First-principles data

HfIr2Zn (space group P4/mmm) was studied in r2SCAN+SOC, where its volume of the conventional unit cell equals 61.20 Å³ and its number of atoms in the cell equals 4.
Within DFT (r2SCAN), ScPd2Sn2 (space group Pmmn) is found to have a volume of the unit cell of 202.8 Å³ and a number of formula units Z of 2.
Within DFT (r2SCAN), Ba4N2BrI (space group C2/m) is found to have a volume of the unit cell of 489.6 Å³ and a number of atoms in the cell of 16.
Within DFT (PBEsol), Ba2InO3Br (space group P4/nmm) is found to have a cell volume of 275.1 Å³, a number of atoms in the cell of 14 and a volume per atom of 19.65 Å³.
Pb3SSe2 (space group C2/c) was studied in DFT (r2SCAN), where its unit-cell volume equals 684.8 Å³ and its number of formula units Z equals 4.
HfCoNi2Be2 (space group Cmmm) was studied in DFT (r2SCAN), where its unit cell volume (12 atoms) equals 133.2 Å³ and its volume per atom equals 11.10 Å³.
Within DFT (r2SCAN), CuGeO2 (space group P4/nmm) is found to have a unit cell volume of 112.2 Å³, a number of atoms in the cell of 8 and a volume per atom of 14.02 Å³.
A15 Nb3Sn (space group Pm-3n) was studied in BLYP, where its cell volume V equals 156.8 Å³ and its number of atoms in the cell equals 8.
NaLiCdO2 (space group P3m1) was studied in DFT (PBEsol), where its cell volume equals 62.20 Å³, its number of formula units Z equals 1 and its volume per atom equals 12.44 Å³.
Within MACE-MPA-0 (machine-learned potential), Sn2PbGeSi8 (space group Cm) is found to have a conventional cell volume (Z = 2) of 585.7 Å³ and a volume per atom of 24.41 Å³.
Within PET-MAD-S 1.6 (machine-learned potential), B2AsSb (space group R3m) is found to have a unit cell volume (hexagonal axes, 12 atoms) of 190.4 Å³.
UCr4C4 (space group I4/m) was studied in SevenNet-l3i5 (machine-learned potential), where its unit cell volume equals 190.8 Å³ and its number of formula units Z equals 2.
Zn2SiO4 (space group I-42d) was studied in DFT (r2SCAN), where its cell volume V (28 atoms) equals 316.8 Å³ and its volume per atom equals 11.31 Å³.
Cs3AuO3 (space group C2/m) was studied in hybrid DFT (HSE06), where its unit cell volume equals 696.6 Å³ and its number of formula units Z equals 4.
K2TaNbO6 (space group P4/mmm) was studied in DFT (PBE), where its cell volume V equals 130.2 Å³ and its number of formula units Z equals 1.
Within MACE-MPA-0+D3(BJ) (machine-learned potential), BiSbTe3 (space group P3m1) is found to have a unit cell volume (15 atoms) of 490.5 Å³.